First-principles data

Bi₄Zn₂Ba₃ (C2/m, #12) / r2SCAN+rVV10 / electron occupation of the 6p subshell per bismuth atom 4.5 / barycentre of the filled part of the Bi 6p band referenced to the Fermi energy -1.91 eV
SnIrY₂ (P2₁/m, #11) / r²SCAN / electron occupation of the 4d subshell per yttrium atom 2.0 / barycentre of the filled part of the Y 4d band referenced to the Fermi energy -2.10 eV / electron occupation of the 5d subshell per iridium atom 8.1 / barycentre of the filled part of the Ir 5d band referenced to the Fermi energy -2.49 eV / electron occupation of the 5s subshell per tin atom 1.4 / barycentre of the filled part of the Sn 5s band referenced to the Fermi energy -7.56 eV
Th2N3H (P3m1) / r²SCAN / electron occupation of the 1s subshell per hydrogen atom 0.3 / H 1s-band center vs. VBM (occupied states) -5.55 eV
Ru₂LaGeAs (I4mm, #107) / r²SCAN / electron occupation of the 5d subshell per lanthanum atom 2.0 / barycentre of the filled part of the La 5d band referenced to the Fermi energy -2.83 eV / electron occupation of the 4f subshell per lanthanum atom 0.2 / barycentre of the filled part of the La 4f band referenced to the Fermi energy -1.96 eV / electron occupation of the 4d subshell per ruthenium atom 7.4 / barycentre of the filled part of the Ru 4d band referenced to the Fermi energy -2.49 eV
Zr₅Si₂Bi (I4/mcm, #140) / r²SCAN / electron occupation of the 6p subshell per bismuth atom 3.6 / barycentre of the filled part of the Bi 6p band referenced to the Fermi energy -3.35 eV
InBa₄N (Cmcm, #63) / r2SCAN+rVV10 / electron occupation of the 5p subshell per barium atom 6.0 / barycentre of the filled part of the Ba 5p band referenced to the Fermi energy -13.94 eV / electron occupation of the 5s subshell per indium atom 1.7 / barycentre of the filled part of the In 5s band referenced to the Fermi energy -4.67 eV / electron occupation of the 5p subshell per indium atom 3.3 / barycentre of the filled part of the In 5p band referenced to the Fermi energy -0.56 eV
La₂Sr₃Ge₄ (P2₁/c, #14) / r²SCAN / electron occupation of the 5d subshell per lanthanum atom 2.2 / La 5d-band center vs. VBM (occupied states) -1.89 eV / electron occupation of the 4f subshell per lanthanum atom 0.2 / La 4f-band center vs. VBM (occupied states) -1.07 eV / electron occupation of the 4s subshell per germanium atom 1.5 / Ge 4s-band center vs. VBM (occupied states) -7.73 eV
MnNb₃ (Fm3̄m, #225) / r²SCAN / electron occupation of the 4d subshell per niobium atom 4.3 / barycentre of the filled part of the Nb 4d band referenced to the Fermi energy -1.85 eV / electron occupation of the 3d subshell per manganese atom 5.6 / barycentre of the filled part of the Mn 3d band referenced to the Fermi energy -2.25 eV
Mg2Pd5SnSi2 (P4/mbm) / r²SCAN / electron occupation of the 3p subshell per silicon atom 3.1 / barycentre of the filled part of the Si 3p band referenced to the Fermi energy -4.42 eV
Zr₈Hf (I4/mmm, #139) / r²SCAN / electron occupation of the 5d subshell per hafnium atom 3.0 / barycentre of the filled part of the Hf 5d band referenced to the Fermi energy -1.46 eV / electron occupation of the 4d subshell per zirconium atom 3.1 / barycentre of the filled part of the Zr 4d band referenced to the Fermi energy -1.40 eV
GaNi (P6/mmm, #191) / r²SCAN / electron occupation of the 3d subshell per nickel atom 8.8 / barycentre of the filled part of the Ni 3d band referenced to the Fermi energy -2.23 eV / electron occupation of the 4s subshell per gallium atom 1.3 / barycentre of the filled part of the Ga 4s band referenced to the Fermi energy -6.60 eV / electron occupation of the 4p subshell per gallium atom 2.2 / barycentre of the filled part of the Ga 4p band referenced to the Fermi energy -3.76 eV
Rb4CuZn3F12 (I4/mmm) / r2SCAN+U / electron occupation of the 4p subshell per rubidium atom 6.0 / Rb 4p-band center vs. VBM (occupied states) -8.08 eV / electron occupation of the 3d subshell per copper atom 9.1 / Cu 3d-band center vs. VBM (occupied states) -3.42 eV / electron occupation of the 3d subshell per zinc atom 10 / Zn 3d-band center vs. VBM (occupied states) -3.87 eV
AgZr₄C₃ (P6₃/mmc, #194) / r²SCAN / electron occupation of the 4d subshell per zirconium atom 2.8 / electron occupation of the 4d subshell per silver atom 9.8 / barycentre of the filled part of the Ag 4d band referenced to the Fermi energy -5.06 eV / electron occupation of the 2p subshell per carbon atom 3.3 / barycentre of the filled part of the C 2p band referenced to the Fermi energy -3.05 eV
RhCaGe (P4/nmm, #129) / r²SCAN / electron occupation of the 4d subshell per rhodium atom 8.5 / barycentre of the filled part of the Rh 4d band referenced to the Fermi energy -3.02 eV / electron occupation of the 4s subshell per germanium atom 1.5 / barycentre of the filled part of the Ge 4s band referenced to the Fermi energy -9.20 eV / electron occupation of the 4p subshell per germanium atom 3.3 / barycentre of the filled part of the Ge 4p band referenced to the Fermi energy -3.20 eV
BiGa2O2(AsO4) (C2/c) / r²SCAN / electron occupation of the 4p subshell per gallium atom 0.8 / Ga 4p-band center vs. VBM (occupied states) -4.03 eV / electron occupation of the 4s subshell per arsenic atom 1.4 / As 4s-band center vs. VBM (occupied states) -7.27 eV / electron occupation of the 4p subshell per arsenic atom 1.7 / As 4p-band center vs. VBM (occupied states) -3.99 eV
Nb2Co (I4/mcm) / r²SCAN / electron occupation of the 4d subshell per niobium atom 4.3 / barycentre of the filled part of the Nb 4d band referenced to the Fermi energy -2.16 eV / electron occupation of the 3d subshell per cobalt atom 7.8 / barycentre of the filled part of the Co 3d band referenced to the Fermi energy -2.13 eV